CuReO4 (space group R3)
functional: r2SCAN
calculated density: 4.11 g/cm3
E_coh per atom: 5.16 eV atom⁻¹
lab value: CuReO4 (phase not stated): density 5.7 g/cm³

InAl₄As₅ (space group C2, monoclinic)
functional: r2SCAN+rVV10
calculated density: 4.19 g/cm3
energy above the lowest-energy combination of other phases: 5 meV per atom
E_coh per atom: 3.85 eV atom⁻¹

ZrTi₂Os₃ (space group P4/mmm, tetragonal)
functional: r2SCAN
calculated density: 13.44 g/cm3
energy above the lowest-energy combination of other phases: 43 meV per atom
E_coh per atom: 7.27 eV atom⁻¹
density of states at the Fermi energy: 0.18 per eV per atom

Zn₄P₂Se (space group R3̄m, rhombohedral)
functional: r2SCANh
calculated density: 4.67 g/cm3

CsNaAg4Te3 (space group P4/mmm)
functional: r2SCAN+rVV10
calculated density: 6.53 g/cm3
energy above the lowest-energy combination of other phases: 42 meV per atom
E_coh per atom: 2.94 eV atom⁻¹

BaMg₂(PO₄)₂ (space group P2₁/c, monoclinic)
functional: r2SCAN
calculated density: 3.21 g/cm3
energy above the lowest-energy combination of other phases: 22 meV per atom
E_coh per atom: 5.63 eV atom⁻¹

B2 EuCd
functional: r2SCAN
calculated density: 7.36 g/cm3
energy above the lowest-energy combination of other phases: -75 meV per atom
E_coh per atom: 2.02 eV atom⁻¹
density of states at the Fermi energy: 0.72 per eV per atom

HfNiP (space group Pnma)
functional: r2SCAN
calculated density: 10.84 g/cm3
energy above the lowest-energy combination of other phases: 47 meV per atom
E_coh per atom: 5.91 eV atom⁻¹
density of states at the Fermi energy: 0.44 per eV per atom

RbFeO2 (space group I-42d)
functional: r2SCAN+U
calculated density: 4.24 g/cm3
energy above the lowest-energy combination of other phases: 5 meV per atom

SrMg₅Bi₄ (space group P3̄m1, trigonal)
functional: r2SCAN+rVV10
calculated density: 5.86 g/cm3
energy above the lowest-energy combination of other phases: 4 meV per atom
E_coh per atom: 2.65 eV atom⁻¹

Si₂I₅ (space group P1̄, triclinic)
functional: r2SCAN+D4
calculated density: 3.99 g/cm3
energy above the lowest-energy combination of other phases: 152 meV per atom

Ho(IO₃)₃ (space group R3̄, rhombohedral)
functional: r2SCAN+D4
calculated density: 5.60 g/cm3
energy above the lowest-energy combination of other phases: 23 meV per atom
lab value: Ho(IO3)3 (phase not stated): density 5.92 g/cm³ (calculated X-ray density)

SrCu₂As₂ (space group I4/mmm, tetragonal)
functional: r2SCAN
calculated density: 6.31 g/cm3
energy above the lowest-energy combination of other phases: 191 meV per atom
E_coh per atom: 3.48 eV atom⁻¹
density of states at the Fermi energy: 0.39 per eV per atom

NaAg₂AlF₆ (space group Fm3̄m, cubic)
functional: r2SCAN
calculated density: 5.12 g/cm3
E_coh per atom: 4.19 eV atom⁻¹

FeZrCl6 (space group P-31c)
functional: r2SCAN+rVV10
calculated density: 3.04 g/cm3
energy above the lowest-energy combination of other phases: -9 meV per atom
E_coh per atom: 4.14 eV atom⁻¹

Rb₂LiLuCl₆ (space group Fm3̄m, cubic)
functional: PBE
calculated density: 3.35 g/cm3
energy above the lowest-energy combination of other phases: 5 meV per atom
E_coh per atom: 3.72 eV atom⁻¹